Calculated properties

| compound | space group | functional | formation energy per atom [eV/atom] | measured |
|---|---|---|---|---|
| Ba₂BiTaO₆ (barium bismuth tantalum oxide) | I4/m | DFT-r2SCAN | -2.8 | - |
| Pd-Pb compound Pd₂Pb₃ | P6₃/mmc | DFT-r2SCAN | -0.2 | - |
| tolbachite (cupric chloride) | C2/m | r²SCAN+D3(BJ) | -0.8 | formation enthalpy = -220.1 kJ/mol (298 K) |
| Al4PAs3 | R3m | PET-OMat-S (machine-learned potential) | -0.5 | - |